Computed values

ScZr₃C₄ [P2/c] was studied in DFT-r2SCAN, where its average Bader volume per Sc atom equals 9.3 Å3, its average Bader volume per Zr atom equals 11.6 Å3 and its average Bader volume per C atom equals 15.0 Å3.
Within r2SCAN + spin-orbit coupling, free holes in BaB₂Se₆ [Cmce] is found to have a S (600 K, doping 1e+18 cm⁻³) of 581 μV K⁻¹, a S (600 K, doping 1e+19 cm⁻³) of 384 μV K⁻¹, a S (600 K, doping 1e+20 cm⁻³) of 204 μV K⁻¹ and a S (600 K, doping 1e+21 cm⁻³) of 76 μV K⁻¹.
Within r2SCAN+rVV10 with HSE06 band edges, Ga vacancy in GaAlSb2 [I-42d] (remark: further charges may be stable) is found to have an ε(1−/1+) − E_v of 0.08 eV, an E_c − ε(1−/1+) of 1.33 eV, an ε(2−/1−) − E_v of 0.41 eV, an E_c − ε(2−/1−) of 1.01 eV, an ε(3−/2−) − E_v of 0.70 eV and an E_c − ε(3−/2−) of 0.71 eV.
Mg₂Au₅ [C2/c] was studied in DFT-r2SCAN, where its elastic shear modulus equals 27 GPa and its Young's modulus (Y) equals 76 GPa.
ordered inverse spinel MgIn₂O₄ [P4₁22] was studied in DFT-r2SCAN, where its minimum indium–oxygen bond distance d_min equals 2.06 Å and its minimum magnesium–oxygen bond distance d_min equals 2.08 Å.
Mg₂In₆Sn [C2/m] was studied in DFT-r2SCAN, where its average Bader charge of Mg equals 1.45 e, its average Bader charge of In equals -0.30 e and its average Bader charge of Sn equals -1.08 e.
Hf4GeSe9 [R-3m] was studied in DFT-HSE06, where its calculated band gap E_g equals 1.0 eV.
Within r2SCAN+rVV10 with HSE06 band edges, the cubic GaSb(110)/pyrochlore La₂Zr₂O₇(110) interface is found to have a valence band lineup (film measured from the substrate) of 3.34 eV and a conduction band lineup (film measured from the substrate) of -1.60 eV.
Within r2SCAN+rVV10, Ge-Se-Te-Sb glass (29 at.% Se, 18 at.% Te and 5 at.% Sb, balance Ge) (remark: a learned potential made the glass) is found to have a density ρ of 5.098 g/cm^3, a Young's modulus (Y) of 30.133 GPa, an average coordination number of 3.023, a bond length (mean) of 2.570 Å and a formation energy per atom of -0.027 eV atom⁻¹.
Sc₈P₃NSe₄ [R3̄m] was studied in DFT-r2SCAN, where its free-carrier plasma energy without interband screening equals 3.39 eV, its lowest unscreened intraband plasma energy over electric-field directions equals 2.50 eV, its energy of the lowest plasmon mode equals 18.19 eV, its total solar absorptance of an opaque surface equals 61 %, its fraction of daylight transmitted by a 10-nm-thick film equals 50 % and its hyperbolic window width equals 0.27 eV.
RaZn₂O₃ [I4/mmm] was studied in r2SCAN shifted to the HSE06 gap, where its direct optical absorption onset E_onset at 1 μm⁻¹ equals 3.47 eV, its calculated blueshift of the absorption onset from the bandgap equals 0.84 eV, its direct optical absorption onset E_onset at 10 μm⁻¹ equals 4.63 eV, its α at 589 nm (direct transitions only) equals 0.00 per μm and its ideal solar cell efficiency η (thickness L = 0.5 μm, direct absorption) equals 1.1 %.
Within DFT-HSE06, a N dopant on a S site in CdI2-type HfS₂ is found to have an ε(1−/0) − E_v of 0.03 eV and an E_c − ε(1−/0) of 1.85 eV.
Within vdW-DF-cx, a (100) slab of NiIn₃ [P4₂/mnm] (10.1 Å thick) (remark: doubtful: it includes the strain energy of another functional's geometry) is found to have a surface energy per unit area of 0.9 J m⁻².
Rb₂Li₂HfTe₄ [C222] was studied in r2SCAN+rVV10, where its electron effective mass along the a axis equals 0.70 m_0, its m_e* along c equals 1.3 m_0 and its electron effective mass along b equals 1.8 m_0.
Within r2SCAN+U, UMoO₅ [Pcca] (temperature: 600 K) is found to have a cubic anharmonicity of the forces at classical thermal amplitudes as a percentage of the harmonic term of 20, a percentage share of four-phonon interactions in the scattering of heat-conducting phonons of 14 and a tunnelling contribution as a percentage of thermal conductivity of 17.
Li₈CoN₃ [C2/m] was studied in DFT-r2SCAN, where its volume equals 11 A^3/atom.